ZnSrAsH (space group R-3m, #166), in the CaZnAsH lattice; r²SCAN; mean distance to the nearest neighbour: 2.147 Å; mean distance from the Sr site to its 6 nearest neighbours: 2.741 Å
Ni<sub>3</sub>IrTi<sub>3</sub>Si<sub>5</sub> (space group R3m, #160), in the V<sub>3</sub>IrNi<sub>3</sub>Si<sub>5</sub> lattice; PBEsol; mean distance to the nearest neighbour: 2.326 Å; mean distance from the Ti site to its 10 nearest neighbours: 2.623 Å
ZnNiSi (space group Pmmm, #47), in the NiZnGa lattice; r²SCAN; mean distance to the nearest neighbour: 2.430 Å; mean distance from the Si site to its 10 nearest neighbours: 2.652 Å
ZrGe<sub>3</sub> (space group Cmcm, #63), (001) slab, slab thickness = 7.6 Å; r²SCAN; mean distance to the nearest neighbour: 2.560 Å; distance between the film's outermost nuclei: 5.839 Å; shortest distance between two atoms: 2.466 Å
δ-Ni<sub>2</sub>Al<sub>3</sub> (space group P-3m1, #164), [0001]–[11-20] shear strain: +2.25%; r²SCAN; mean distance to the nearest neighbour: 2.414 Å; shortest distance from Ni to its first shell of neighbours: 2.410 Å; longest distance from Ni to its first shell of neighbours: 2.731 Å
Zn<sub>2</sub>ZrMg (space group Fm-3m, #225), (110) slab, slab thickness = 6.9 Å; r²SCAN; mean distance to the nearest neighbour: 2.798 Å; distance between the film's outermost nuclei: 4.995 Å; shortest distance between two atoms: 2.741 Å
MnTa<sub>3</sub>O<sub>8</sub> (space group Cm, #8), in the V<sub>3</sub>MnO<sub>8</sub> lattice; r²SCAN; mean distance to the nearest neighbour: 1.899 Å; mean distance from the Ta site to its first shell of neighbours: 1.972 Å
RhHf<sub>5</sub> (space group C2/m, #12), in the Ta<sub>5</sub>Rh lattice; r²SCAN; mean distance to the nearest neighbour: 2.725 Å; mean distance from the Hf site to its first shell of neighbours: 2.996 Å